According to r²SCAN, ZnSnF6 (R-3) has a unit cell volume (hexagonal axes, 24 atoms) of 318.7 Å³ and a volume per atom of 13.28 Å³. At the PET-MAD-S 1.6 (machine-learned potential) level, Zr4HgGeC2 (P-6m2) shows a unit cell volume of 138.5 Å³, a number of atoms in the cell of 8 and a volume per atom of 17.31 Å³. According to r²SCAN, Fr₄O₆Os (R-3c) has a unit cell volume (hexagonal axes, 66 atoms) of 1581 Å³. At the r²SCAN level, Ba2TiSnO6 (Fm-3m) shows a unit cell volume (40 atoms) of 537.0 Å³. At the PBEsol level, CrSbZr (Pnma) shows a unit cell volume of 224.5 Å³ and a number of atoms in the cell of 12. According to rev-vdW-DF2, SiW (P2₁3) has a volume of the unit cell (8 atoms) of 116.2 Å³. At the r2SCAN0 level, CaMo₂O₄ (I4₁/amd) shows a unit cell volume (Z = 4) of 340.8 Å³. According to rVV10, NbReS₃Se (P3m1) has a unit cell volume (6 atoms) of 118.4 Å³ and a volume per atom of 19.74 Å³. According to r²SCAN, lutetium dicarbide (C2/m) has a unit cell volume (Z = 4) of 146.8 Å³. At the MACE-MPA-0 (machine-learned potential) level, N₄Ti₃Zr (R-3m) shows a cell volume (hexagonal axes) of 245.4 Å³ and a number of formula units Z of 3. At the r²SCAN level, Pd9InBi2 (P4/mmm) shows a unit cell volume (Z = 1) of 201.5 Å³. According to PET-MAD-S 1.6 (machine-learned potential), LiMg (R-3m) has a unit cell volume (hexagonal axes) of 125.9 Å³ and a number of formula units Z of 3.